Simulation summary

monoclinic YCoF$_5$ in C2/c
functional: r²SCAN+U
convex hull distance ΔE$_{hull}$: 67 meV per atom
calculated density: 3.93 g cm⁻³

RuHBrCl6 in C2
functional: r²SCAN+rVV10
convex hull distance ΔE$_{hull}$: 43 meV per atom
energy of cohesion: 2.61 eV per atom
calculated density: 2.86 g cm⁻³